Computed values

1. cubic Ga₈BiSb₇ [F-43m]: r2SCAN+rVV10 modulus of rigidity (G) 34 GPa, Young's modulus E 83 GPa
2. monoclinic Ta₂W₂Nb [C2/m]: HSE06 mean density of states in a window of roughly ±0.2 eV centred on E_F 0.744 states/eV per atom
3. HfSeS/WSe₂ van der Waals heterostructure: HSE06 with r2SCAN's spin-orbit shift calculated energy gap of the bottom layer 1.720 eV, calculated energy gap of the top layer 1.411 eV
4. tetragonal Ca₂Rh₅GaGe₂ [P4/mbm]: r²SCAN mean imaginary part of the interband dielectric function from 800 to 2500 nm 31
5. monoclinic Mg₂Ag₂Al [C2/c]: r²SCAN formation energy from the elements -0.13 eV atom⁻¹
6. monoclinic Li₄HI₅ [Cm]: r2SCAN+rVV10 shifted to the HSE06 gap b-axis refractive index at 589 nm 1.83, n (λ = 589 nm, E at 42° to a) 1.84, index of refraction at 589 nm for light polarized 46° from the c-axis 1.92
7. orthorhombic CaRhSn₂ [Cmcm]: r²SCAN V_zz at the Sn nucleus 14.3 ×10²¹ V/m², EFG asymmetry parameter η at the Sn site 0.31
8. monoclinic Hf₃Ti₃S₂Se₁₀ [Cm]: r2SCAN+D3(BJ) formation energy from the elements -1.47 eV atom⁻¹